Simulation summary

Q: What does r²SCAN+rVV10 give for PbSbTe (P3m1)?
A: The volume of the conventional unit cell (Z = 2) is 200.0 Å³.

Task: estimate the OFR2 result for TaMo5 (Cmmm).
Answer: volume of the conventional unit cell (12 atoms) 189.4 Å³

Q: What does PBEsol give for Ba3Sr3Te2Se4 (C2)?
A: The volume of the conventional unit cell (24 atoms) is 833.3 Å³.

Q: What does r2SCAN give for Fr2Gd4Cu4S9 (C2/m)?
A: The volume of the conventional unit cell is 896.4 Å³ and the number of atoms in the cell is 38.

Q: What does BEEF-vdW give for VSn3S5Se3 (Pm) (remark: doubtful: it relaxed to a cell whose proportions differ from the given one's by over 8%)?
A: The volume of the conventional unit cell (Z = 1) is 310.7 Å³ and the volume per atom is 25.89 Å³.

Task: estimate the r2SCAN result for Cu2Te2Se (P-1).
Answer: volume of the conventional unit cell (Z = 2) 243.8 Å³ and volume per atom 24.38 Å³

Q: What does r²SCAN+U give for Ba4CaTi5O15 (P4/mmm)?
A: The volume of the conventional unit cell is 312.8 Å³ and the number of formula units Z is 1.

Q: What does r2SCAN give for SiGe (P-3m1)?
A: The volume of the conventional unit cell is 85.38 Å³, the number of atoms in the cell is 4 and the volume per atom is 21.35 Å³.

Task: estimate the PET-MAD-S 1.6+D3(BJ) (machine-learned potential) result for C12H12N2S2 (P-1).
Answer: volume of the conventional unit cell 289.8 Å³ and number of formula units Z 1

Q: What does PET-OMat-S (machine-learned potential) give for TiSiO4 (C2)?
A: The volume of the conventional unit cell is 502.4 Å³ and the number of atoms in the cell is 24.

Q: What does PBE give for Er2CrZn8 (P4/mmm)?
A: The volume of the conventional unit cell is 206.7 Å³ and the number of atoms in the cell is 11.

Q: What does PBEsol give for V4Co4SiGe3 (P-43m)?
A: The volume of the conventional unit cell is 159.6 Å³ and the number of formula units Z is 1.

Q: What does r2SCAN give for Lu2CrO6 (P212121)?
A: The volume of the conventional unit cell is 422.6 Å³ and the number of atoms in the cell is 36.

Task: estimate the PBEsol result for Bi3Te2Se2 (C2/m).
Answer: volume of the conventional unit cell (Z = 2) 451.9 Å³

Task: estimate the SevenNet-l3i5 (machine-learned potential) result for Pt2AgIrCu4Al12 (Cm).
Answer: volume of the conventional unit cell (40 atoms) 632.8 Å³ and volume per atom 15.82 Å³

Q: What does r2SCAN give for Pb4ScSb3O13 (R3m)?
A: The volume of the conventional unit cell (hexagonal axes, 63 atoms) is 889.6 Å³ and the volume per atom is 14.12 Å³.

Task: estimate the PBEsol result for Ru2Co5Ge2Si2 (P3m1).
Answer: volume of the conventional unit cell 135.6 Å³ and number of atoms in the cell 11

Task: estimate the B3LYP result for Re2O7 (P2_12_12_1) (remark: it relaxed far from the starting structure).
Answer: volume of the conventional unit cell (Z = 8) 1243 Å³ and volume per atom 17.26 Å³

Q: What does TM give for MgCu3B (Amm2)?
A: The volume of the conventional unit cell is 121.5 Å³ and the number of atoms in the cell is 10.

Task: estimate the mBEEF result for LiLaAg2 (R-3m).
Answer: volume of the conventional unit cell (hexagonal axes, 12 atoms) 277.8 Å³

Q: What does r2SCAN give for Mg4B6O13 (I-43m)?
A: The volume of the conventional unit cell is 417.7 Å³ and the number of atoms in the cell is 46.

Task: estimate the EAM (force field) result for W3Pt2Al4 (C222) (remark: doubtful: it relaxed to a cell whose proportions differ from the given one's by over 8%).
Answer: volume of the conventional unit cell (Z = 2) 310.2 Å³ and volume per atom 17.23 Å³

Task: estimate the PET-OMat-S (machine-learned potential) result for SnNbGe2 (Pmc2_1).
Answer: volume of the conventional unit cell (Z = 2) 160.2 Å³

Task: estimate the r2SCAN result for Rh7Ga (Fm-3m).
Answer: volume of the conventional unit cell (Z = 4) 438.8 Å³